Computed values

Q: What does DFT-PBEsol give for ordered Rb<sub>0.25</sub>Li<sub>0.75</sub>I in Pm-3m?
A: The unit cell volume (8 atoms) is 270.4 Å³.

Q: What does DFT-r2SCAN give for tetragonal Ag$_{2}$BeSiSe$_{4}$ in I$\bar{4}$, no. 82?
A: The volume of the unit cell is 357.4 Å³ and the number of atoms in the cell is 16.

Q: What does DFT-r2SCAN give for Cr<sub>2</sub>Se<sub>3</sub> in R-3c?
A: The volume of the conventional unit cell (hexagonal axes) is 601.2 Å³, the number of formula units Z is 6 and the volume per atom is 20.04 Å³.

Q: What does DFT-PBEsol give for SnNi<sub>2</sub> in P6<sub>3</sub>/mmc?
A: The unit cell volume (6 atoms) is 80.70 Å³.

Task: estimate the DFT-PBEsol result for 4H-Au in P6<sub>3</sub>/mmc.
Answer: conventional cell volume 67.93 Å³ and number of atoms in the cell 4

Q: What does DFT-r2SCAN give for Nb<sub>2</sub>O<sub>5</sub> in P-1?
A: The unit-cell volume (Z = 1) is 98.06 Å³.

Q: What does HISS give for IrCdRbBrCl<sub>5</sub> in P1?
A: The cell volume V is 275.0 Å³ and the number of formula units Z is 1.

Task: estimate the DFT-PBE result for Zn<sub>2</sub>SrGe<sub>2</sub> in I4/mmm.
Answer: conventional cell volume 209.9 Å³ and number of atoms in the cell 10

Q: What does rev-vdW-DF2 give for alpha-BiI?
A: The volume of the conventional unit cell (Z = 16) is 1286 Å³.

Q: What does PET-OMat-S (machine-learned potential) give for ordered Hf<sub>0.25</sub>Ti<sub>0.75</sub>O<sub>2</sub> in Cmmm?
A: The unit cell volume (24 atoms) is 268.5 Å³.

Task: estimate the r2SCAN+D4 result for InHgCuS<sub>3</sub> in P1.
Answer: conventional cell volume (6 atoms) 134.9 Å³

Q: What does PET-OMat-S (machine-learned potential) give for MgCd<sub>2</sub>S<sub>2</sub>Te in P3m1?
A: The unit cell volume is 170.2 Å³, the number of formula units Z is 1 and the volume per atom is 28.36 Å³.

Q: What does PET-OMat-S (machine-learned potential) give for CuSr<sub>2</sub>O<sub>3</sub> in Immm?
A: The unit cell volume (Z = 2) is 178.6 Å³.

Task: estimate the DFT (LDA) result for GaAlSbP in Pm.
Answer: unit cell volume 384.1 Å³ and number of formula units Z 4

Task: estimate the DFT-PBEsol result for Nb<sub>2</sub>TiZr<sub>3</sub>N<sub>6</sub> in C2/m.
Answer: unit cell volume 263.4 Å³ and number of formula units Z 2

Q: What does r2SCAN+U+rVV10 give for MoCoF<sub>7</sub> in P2<sub>1</sub>/c?
A: The unit cell volume (Z = 4) is 484.6 Å³ and the volume per atom is 13.46 Å³.

Q: What does EAM (force field) give for Ni<sub>2</sub>Pd<sub>2</sub>Co in R3m?
A: The unit cell volume (hexagonal axes, 15 atoms) is 192.2 Å³.

Task: estimate the DFT-r2SCAN result for Fe<sub>2</sub>Co<sub>3</sub>Ca<sub>2</sub>O<sub>10</sub> in C2.
Answer: unit cell volume (Z = 2) 381.8 Å³ and volume per atom 11.23 Å³

Task: estimate the DFT-r2SCAN result for NiBe4Ge in F-43m.
Answer: unit cell volume 224.4 Å³, number of formula units Z 4 and volume per atom 9.350 Å³

Task: estimate the DFT-PBEsol result for Pb<sub>3</sub>PtSeTe<sub>3</sub> in R3m.
Answer: unit cell volume (hexagonal axes, Z = 3) 682.6 Å³ and volume per atom 28.44 Å³

Task: estimate the DFT-r2SCAN result for MnCrAs in R-3m.
Answer: unit cell volume (hexagonal axes) 319.0 Å³ and number of atoms in the cell 18

Q: What does DFT-r2SCAN give for Pu<sub>2</sub>Cs<sub>2</sub>F<sub>7</sub> in Cmmm?
A: The volume of the conventional unit cell (22 atoms) is 472.1 Å³.

Q: What does DFT-HSE06 give for ordered LiHf<sub>0.25</sub>Ti<sub>0.75</sub>RhPb in P-43m?
A: The volume of the conventional unit cell is 257.1 Å³ and the number of atoms in the cell is 16.

Q: What does DFT-PBEsol give for Bi4Ge5BO17F in P1?
A: The unit cell volume (Z = 1) is 399.8 Å³.